DFT results

- CdKP (P-6m2), element: K: PBEsol, harmonic, at constant volume harmonic heat capacity at 298 K by PBEsol 71.1 J/(mol K)
- Al2Au2Th (I4/mmm), element: Au: PBEsol, harmonic, at constant volume harmonic heat capacity at 298 K by PBEsol 117.0 J/(mol K)
- TlLaO2 (R-3m): PBEsol, harmonic, at constant volume harmonic heat capacity at 298 K by PBEsol 89.6 J/(mol K)
- GdNiO3 (R-3c): PBEsol, harmonic, at constant volume harmonic heat capacity at 298 K by PBEsol 101.0 J/(mol K)
- Ga2KPt (R-3m), element: K: PBEsol, harmonic, at constant volume harmonic heat capacity at 298 K by PBEsol 96.4 J/(mol K)
- LiLuO2 (I41/amd): PBEsol, harmonic, at constant volume harmonic heat capacity at 298 K by PBEsol 82.4 J/(mol K)
- quadruple perovskite CaCu3Fe4O12 (Im-3), element: Cu: PBEsol, harmonic, at constant volume harmonic heat capacity at 298 K by PBEsol 376 J/(mol K)
- PtAu4 (I4/m), element: Au: PBEsol, harmonic, at constant volume harmonic heat capacity at 298 K by PBEsol 122.0 J/(mol K)
- β1-NiZn (P4/mmm): PBEsol, harmonic, at constant volume harmonic heat capacity at 298 K by PBEsol 46.6 J/(mol K)
- CoO3Pr (R-3c): PBEsol, harmonic, at constant volume harmonic heat capacity at 298 K by PBEsol 99.5 J/(mol K)
- Bi10In13K4 (I-43m), element: K: PBEsol, harmonic, at constant volume harmonic heat capacity at 298 K by PBEsol 662 J/(mol K)
- Ge2MgTm2 (P4/mbm): PBEsol, harmonic, at constant volume harmonic heat capacity at 298 K by PBEsol 118.5 J/(mol K)
- tolovkite (IrSSb) (P213): PBEsol, harmonic, at constant volume harmonic heat capacity at 298 K by PBEsol 67.8 J/(mol K)
- HfAuAl (P63mc), element: Au: PBEsol, harmonic, at constant volume harmonic heat capacity at 298 K by PBEsol 69.9 J/(mol K)
- CsNbB2O6 (Cm), element: Cs: PBEsol, harmonic, at constant volume harmonic heat capacity at 298 K by PBEsol 164 J/(mol K)
- F3Na11Te4 (I-4m2): PBEsol, harmonic, at constant volume harmonic heat capacity at 298 K by PBEsol 428 J/(mol K)
- Au2Si2Th (I4/mmm), element: Au: PBEsol, harmonic, at constant volume harmonic heat capacity at 298 K by PBEsol 116.0 J/(mol K)
- Cr2CuNiO6 (R3): PBEsol, harmonic, at constant volume harmonic heat capacity at 298 K by PBEsol 194 J/(mol K)
- ILa2Os2 (P63/mmc), element: Os: PBEsol, harmonic, at constant volume harmonic heat capacity at 298 K by PBEsol 123.0 J/(mol K)
- CdTe2Zn (R3m): PBEsol, harmonic, at constant volume harmonic heat capacity at 298 K by PBEsol 96.8 J/(mol K)
- BNU (Cmcm): PBEsol, harmonic, at constant volume harmonic heat capacity at 298 K by PBEsol 51.6 J/(mol K)
- AgBi2NaS4 (R-3m): PBEsol, harmonic, at constant volume harmonic heat capacity at 298 K by PBEsol 191.2 J/(mol K)
- hexagonal GePd2 (P-62m): PBEsol, harmonic, at constant volume harmonic heat capacity at 298 K by PBEsol 71.4 J/(mol K)
- Na3O4V (I-42m): PBEsol, harmonic, at constant volume harmonic heat capacity at 298 K by PBEsol 158.4 J/(mol K); vs lab value: Na3O4V (phase not stated): heat capacity 164.85 J/(mol K) (298 K)